First-principles data

Task: estimate the r2SCAN+rVV10 result for CoAlCrBSe6 in P-1.
Answer: unit cell volume 1598 Å³, number of formula units Z 8 and volume per atom 19.98 Å³

Task: estimate the r2SCAN+rVV10 result for HfSi2N4 in P21/c.
Answer: unit cell volume 616.0 Å³ and number of atoms in the cell 56

Task: estimate the BEEF-vdW result for Au₃Cu in #139.
Answer: unit cell volume (8 atoms) 137.5 Å³

Task: estimate the r²SCAN result for Al₄O₁₀TiZr in #38.
Answer: unit cell volume 340.6 Å³ and number of formula units Z 2

Task: estimate the GFN1-xTB (tight binding) result for Sn3Si5 in Pm.
Answer: unit cell volume 204.5 Å³ and number of formula units Z 1

Q: What does AM05 give for SrMgCuZn in R3m?
A: The unit cell volume (hexagonal axes) is 285.1 Å³, the number of formula units Z is 3 and the volume per atom is 23.76 Å³.

Q: What does r²SCAN give for Al₃NbO₆ in #1?
A: The unit cell volume (60 atoms) is 568.2 Å³.

Q: What does r²SCAN give for half-Heusler YPdSb in F-43m?
A: The unit cell volume (12 atoms) is 284.2 Å³ and the volume per atom is 23.68 Å³.

Q: What does AM05 give for NiTa₂ in #139?
A: The unit cell volume is 90.74 Å³, the number of atoms in the cell is 6 and the volume per atom is 15.12 Å³.

Task: estimate the r²SCAN result for IrO₆Rh₂ in #14.
Answer: unit cell volume 188.3 Å³ and number of atoms in the cell 18

Q: What does r²SCAN give for Ca₃MgTe₄ in #65?
A: The unit cell volume is 495.4 Å³ and the number of atoms in the cell is 16.

Q: What does r2SCAN+rVV10 give for Ba3Pb2O3 in I4/mmm?
A: The unit cell volume (16 atoms) is 380.2 Å³.

Task: estimate the LDA result for Al₄GaInN₆ in #8.
Answer: unit cell volume 266.3 Å³ and number of formula units Z 2

Task: estimate the GGA-PBEsol result for MoPt₂ in #71.
Answer: unit cell volume (6 atoms) 89.16 Å³

Task: estimate the r²SCAN result for Ge in #12.
Answer: unit cell volume (16 atoms) 380.6 Å³

Q: What does r2SCAN+rVV10 give for C₁₅H₂₄Cl₂FeN₂₄O₈ in #146?
A: The unit cell volume (hexagonal axes, 222 atoms) is 2120 Å³.

Task: estimate the PET-OMAD-S+D3(BJ) (machine-learned potential) result for C₄H₄Cl₂ in #2.
Answer: unit cell volume (Z = 2) 252.4 Å³

Q: What does r²SCAN give for Pd₇V in #139?
A: The unit cell volume (16 atoms) is 233.8 Å³.

Task: estimate the r2SCAN+U result for CoO₅Y₂ in #62.
Answer: unit cell volume 419.2 Å³, number of formula units Z 4 and volume per atom 13.10 Å³

Task: estimate the r2SCAN+D3(BJ) result for In3B5N5P3 in P3m1.
Answer: unit cell volume (16 atoms) 194.0 Å³

Q: What does r²SCAN give for KTmAgO2 in R3m?
A: The unit cell volume (hexagonal axes, Z = 3) is 273.4 Å³ and the volume per atom is 18.23 Å³.

Task: estimate the GGA-PBEsol result for Al₂LaOs in #63.
Answer: unit cell volume (Z = 4) 320.2 Å³

Task: estimate the GGA-PBEsol result for BaLi₂O₄Zr in #121.
Answer: unit cell volume 220.7 Å³ and number of atoms in the cell 16

Q: What does r²SCAN give for AlAs₃Ga₃Sb in #160?
A: The unit cell volume (hexagonal axes) is 582.9 Å³, the number of formula units Z is 3 and the volume per atom is 24.29 Å³.

Q: What does r²SCAN give for TiTa2Au2C2 in R-3m?
A: The unit cell volume (hexagonal axes, Z = 3) is 292.3 Å³.

Q: What does GGA-PBE give for Mg2GeSiO6 in R3?
A: The unit cell volume (hexagonal axes, 30 atoms) is 292.5 Å³ and the volume per atom is 9.750 Å³.

Task: estimate the r²SCAN result for O₆Ru₂Sr in #193.
Answer: unit cell volume 246.2 Å³ and number of formula units Z 2

Q: What does r2SCAN+rVV10 give for InC in P-3m1?
A: The unit cell volume (12 atoms) is 279.5 Å³ and the volume per atom is 23.29 Å³.

Task: estimate the r²SCAN result for Bi8Te3 in R-3m.
Answer: unit cell volume (hexagonal axes, 33 atoms) 1199 Å³

Q: What does PBE+U give for GdFe4C4 in P42/n?
A: The unit cell volume (18 atoms) is 176.4 Å³.

Q: What does LAK give for KPbSb in #186?
A: The unit cell volume is 242.7 Å³, the number of atoms in the cell is 6 and the volume per atom is 40.46 Å³.

Q: What does r2SCAN+rVV10 give for Cs3MgBr5 in I4/mcm?
A: The unit cell volume (Z = 4) is 1386 Å³.